Calculated properties

| Formula | Space group | Method | Remark | Result |
|---|---|---|---|---|
| CsNa2Sb | Fm-3m | LDA | - | volume of the unit cell 484.1 Å³; number of atoms in the cell 16 |
| BaAgCl6 | R-3m | r²SCAN | - | volume of the unit cell (hexagonal axes, 24 atoms) 625.7 Å³ |
| LiLaS2 | P3m1 | r²SCAN | - | volume of the unit cell (Z = 1) 102.4 Å³; volume per atom 25.60 Å³ |
| MgSe2 | C2/m | r²SCAN | doubtful: it relaxed to a cell whose proportions differ from the given one's by over 8% | volume of the unit cell 148.2 Å³; number of formula units Z 2 |
| CoMnO(AsO4) | C2/c | PBE+U | - | volume of the unit cell (Z = 4) 393.0 Å³ |
| Sr2Bi2Te5 | P-3m1 | vdW-DF-cx | - | volume of the unit cell 316.0 Å³; number of atoms in the cell 9 |
| Na3BiMg2O6 | C2/m | r²SCAN+rVV10 | - | volume of the unit cell 272.9 Å³; number of atoms in the cell 24 |
| ScCsSe2 | R-3m | PET-OMat-S (machine-learned potential) | - | volume of the unit cell (hexagonal axes) 357.5 Å³; number of atoms in the cell 12 |
| LaAu6Si2 | P4/mmm | r²SCAN | - | volume of the unit cell 168.9 Å³; number of formula units Z 1 |
| K5OIBr2 | Immm | r²SCAN+rVV10 | - | volume of the unit cell 594.0 Å³; number of formula units Z 2 |
| ScTiMn4 | F-43m | r²SCAN+rVV10 | doubtful | volume of the unit cell 392.6 Å³; number of atoms in the cell 24; volume per atom 16.36 Å³ |
| NaLiPb2S3 | Cm | HSE | - | volume of the unit cell (14 atoms) 368.2 Å³; volume per atom 26.30 Å³ |
| FeNi3Si2 | P-3m1 | MACE-MPA-0 (machine-learned potential) | - | volume of the unit cell 65.39 Å³; number of atoms in the cell 6 |
| ThCu2In | Fm-3m | r²SCAN | - | volume of the unit cell (16 atoms) 314.1 Å³ |
| BePbPAs | I212121 | GGA-PBEsol | - | volume of the unit cell (Z = 4) 347.4 Å³ |
| Ta2W3 | Fmmm | GGA-PBE | - | volume of the unit cell (Z = 4) 336.6 Å³ |
| Ir3GaC | Pm-3m | r²SCAN | - | volume of the unit cell 67.00 Å³; number of formula units Z 1; volume per atom 13.40 Å³ |
| Ir5Cd2SiB2 | P4/mbm | r²SCAN | - | volume of the unit cell (20 atoms) 263.8 Å³; volume per atom 13.19 Å³ |
| ZnSc2SnO6 | R3 | GGA-PBEsol | - | volume of the unit cell (hexagonal axes, Z = 3) 347.3 Å³ |
| MgCd5Ir4Ag2 | I4/mmm | GGA-PBEsol | - | volume of the unit cell (24 atoms) 396.7 Å³ |
| U2ReAl3 | P63/mmc | mBEEF | doubtful | volume of the unit cell 210.6 Å³; number of formula units Z 2 |
| Ba2RuSnO6 | P4/mmm | GGA-PBEsol | - | volume of the unit cell (Z = 1) 134.1 Å³ |
| ZnAlGeN3 | I-42d | r²SCAN | - | volume of the unit cell 528.0 Å³; number of atoms in the cell 48 |
| Mn2Rh4AlSi | P4/mmm | r²SCAN | - | volume of the unit cell (8 atoms) 106.6 Å³ |
| 2H-CuGaO2 | P63/mmc | GGA-PBEsol | - | volume of the unit cell (8 atoms) 87.53 Å³ |
| Ni2SnAs | Pmmn | GGA-PBEsol | - | volume of the unit cell (Z = 2) 121.4 Å³ |
| Nb4GaSi | I422 | MACE-MPA-0 (machine-learned potential) | - | volume of the unit cell (Z = 2) 201.5 Å³ |
| Ag2SiSe3 | C2/c | GGA-PBEsol | - | volume of the unit cell (Z = 4) 584.3 Å³; volume per atom 24.34 Å³ |
| Fr3IrF6 | Fm-3m | PET-MAD-S 1.6 (machine-learned potential) | - | volume of the unit cell (Z = 4) 909.7 Å³ |
| Bi2VAsO8 | I-4 | SCAN | - | volume of the unit cell 303.9 Å³; number of atoms in the cell 24 |
| TiSnWO7 | P21/c | r²SCAN+rVV10 | - | volume of the unit cell (Z = 4) 450.8 Å³; volume per atom 11.27 Å³ |
| TiCu2Al | P4/mmm | r²SCAN | - | volume of the unit cell (Z = 1) 54.74 Å³; volume per atom 13.68 Å³ |